Mn₂Rb₃Br₈ (space group R3̄m, no. 166); HSE06; computed bandgap Eg for a single spin orientation: 5.43 eV
Ti₄PaS₈ (space group R3̄m, no. 166); HSE06; computed bandgap Eg for a single spin orientation: 1.06 eV
Tc₂MnKO₈ (space group P3̄m1, no. 164); HSE06; computed bandgap Eg for a single spin orientation: 2.78 eV
BaTa2F11 (space group Ibam); HSE06; computed bandgap Eg for a single spin orientation: 8.05 eV
Mn3I7Br (space group P3m1); HSE06; computed bandgap Eg for a single spin orientation: 3.36 eV
EuCe₂S₂F₄ (space group I4/mmm, no. 139); HSE06; computed bandgap Eg for a single spin orientation: 2.80 eV
ZrYBa₂O₆ (space group C2/m, no. 12); HSE06; computed bandgap Eg for a single spin orientation: 5.85 eV
InMn₂Na₃Se₆ (space group C2/m, no. 12); HSE06; computed bandgap Eg for a single spin orientation: 2.46 eV
Mn₄BiSe₈ (space group R3̄m, no. 166); HSE06; computed bandgap Eg for a single spin orientation: 2.08 eV
CoNiCa₂O₆ (space group I4/m, no. 87); HSE06; computed bandgap Eg for a single spin orientation: 2.19 eV
Ag3TcBr2Cl6 (space group C2/m); HSE06; computed bandgap Eg for a single spin orientation: 1.88 eV
InPdCa₂O₆ (space group P2₁/c, no. 14); HSE06; computed bandgap Eg for a single spin orientation: 2.95 eV